When Ba2ZrFeO6 (space group Fm-3m) is calculated with SCAN, the net magnetic moment is 0.20 μB per atom.
We ran DFT (r2SCAN) on V12MoAl3 (space group Pmmm) and found that its net magnetic moment is 0.00 μB per atom.
We ran DFT (r2SCAN) on alpha-Sm (space group R-3m) (remark: 4f moments left out) and found that its net magnetic moment is 0.00 μB per atom.
We ran r2SCAN+U on infinite-layer BaCuO2 and found that its net magnetic moment is 0.00 μB per atom.
We ran DFT (r2SCAN) on Hf3ZrN3 (space group I-43m) (remark: the magnetic order is undecided) and found that its net magnetic moment is 0.07 μB per atom.
We ran DFT (LDA) on MnCo2AuN (space group P4/mmm) (on the lattice of MnCo2CuN) and found that its net magnetic moment is 0.70 μB per atom.
We ran DFT (r2SCAN) on La12Co6Te (space group Im-3) and found that its net magnetic moment is 0.03 μB per atom.
When BaSr3Ag4Bi4 (space group C2/m) is calculated with r2SCAN+rVV10, the net magnetic moment is 0.00 μB per atom.
When CsRbKAuPb3Sn (space group Pmn21) is calculated with r2SCAN+rVV10, the net magnetic moment is 0.00 μB per atom.
We ran DFT (r2SCAN) on Mg3Mn2Ga (space group Fd-3m) and found that its net magnetic moment is 0.00 μB per atom.
We ran PBEsol+SOC on MgTm (space group Pm-3m) and found that its net magnetic moment is 0.54 μB per atom.
When Fe10CoPd (space group C2/m) (-2% uniaxial strain along [010]) is calculated with DFT-PBEsol, the net magnetic moment is 2.25 μB per atom.
We ran DFT (r2SCAN) on YbCoC2 (space group Amm2) and found that its net magnetic moment is 0.23 μB per atom.
We ran DFT (r2SCAN) on Ba3SrIr2O9 (space group P-3m1) and found that its net magnetic moment is 0.27 μB per atom.
We ran DFT (r2SCAN) on Mn4Rh2AlGe (space group I4mm) and found that its net magnetic moment is 0.22 μB per atom.
When Pa2Co6C (space group Fm-3m) is calculated with revTPSS, the net magnetic moment is 0.00 μB per atom.
We ran DFT (r2SCAN) on NbIrP (space group Pnma) and found that its net magnetic moment is 0.00 μB per atom.
We ran DFT (r2SCAN) on Y2NpO6 (space group Immm) and found that its net magnetic moment is 0.11 μB per atom.
When W5IrC4 (space group P-6m2) is calculated with DFT (r2SCAN), the net magnetic moment is 0.00 μB per atom.
When YSc4N5 (space group P-3m1) is calculated with DFT (r2SCAN), the net magnetic moment is 0.00 μB per atom.
We ran DFT (r2SCAN) on Cu6MgOF11 (space group P1) and found that its net magnetic moment is 0.26 μB per atom.
When TiGa23Al8Sb32 (space group Cmm2) is calculated with r2SCAN+rVV10 (remark: the magnetic order is undecided), the net magnetic moment is 0.02 μB per atom.
When rutile FeF2 (space group P42/mnm) is calculated with AM05 (remark: in its own antiferromagnetic order), the net magnetic moment is 0.00 μB per atom. Measurements on FeF2 (amorphous) find a saturation moment per atom of 1.3 μB (film, approximate; saturated at high field, below 21 K, magnetization).
When Ba5Nb3O13 (space group P63/m) is calculated with DFT (r2SCAN), the net magnetic moment is 0.00 μB per atom.
We ran LAK on Ag2ZnCl4 (space group Fd-3m) and found that its net magnetic moment is 0.00 μB per atom.
We ran DFT (r2SCAN) on MnCu2Zn (space group Pmn21) and found that its net magnetic moment is 0.00 μB per atom.
We ran DFT (r2SCAN) on DyNi2Ga (space group Pnma) (remark: 4f moments left out) and found that its net magnetic moment is 0.00 μB per atom.
We ran DFT (r2SCAN) on Ca8Ga2Si (space group C2/m) and found that its net magnetic moment is 0.16 μB per atom.
We ran DFT (r2SCAN) on Ti3Sn7O20 (space group Amm2) and found that its net magnetic moment is 0.00 μB per atom.
When NiCu2Mn2O6 (space group R3) is calculated with B1WC, the net magnetic moment is 0.18 μB per atom.
We ran DFT (r2SCAN) on Cu3CrTe3S (space group R3m) and found that its net magnetic moment is 0.00 μB per atom.
When Lu2NiGeF2 (space group P3m1) is calculated with hybrid DFT (HSE06), the net magnetic moment is 0.00 μB per atom.